Calculated properties

We ran TPSS on V$_2$Al (space group #139) and found that its volume per atom is 14 Å^3/atom. We ran r²SCAN+rVV10 on GdI2Cl (space group C2/m) and found that its occupied Cl 3p band centre relative to the VBM is -2.87 eV. When Mg$_8$PdGa$_2$ (space group #12) is calculated with DFT-r2SCAN, the Drude plasma energy ħΩ_p is 4.97 eV, the root-mean-square Fermi velocity is 7.91 ×10⁵ m/s, the ρλ is 16.8 ×10⁻¹⁶ Ω m², the ω$_p$,min is 4.44 eV, the plasma frequency along the direction where it is highest is 5.33 eV and the electrical resistivity times electron mean free path (ρ·λ) for transport along the best axis is 14.9 ×10⁻¹⁶ Ω m². When Si2Te2I (space group P-1) is calculated with r²SCAN+rVV10 shifted to the HSE06 gap, the calculated onset energy in excess of the band gap E$_g$ is 0.46 eV, the photon energy hν at the 10 per micron onset of direct absorption is 2.73 eV, the α$_{direct}$ at λ = 589 nm is 0.00 per μm and the η$_{max}$ of an ideal 0.5 μm thick solar cell (direct transitions only) is 11.1 %.